First-principles data

Q: What does Boltzmann equation in r2SCAN+rVV10, with Zn's mass set to 112.4 give for tetragonal Sb₂Zn [I4₁22] (temperature: 300, mass of: Zn, mass: 112.4) (remark: without scattering by electrons)?
A: The κl,b (300 K, BTE, r2SCAN, mass substitution on one element) is 1.56 W m-1 K-1 and the κL along c at 300 K (r2SCAN BTE, mass of one atomic species changed) is 2.23 W m-1 K-1.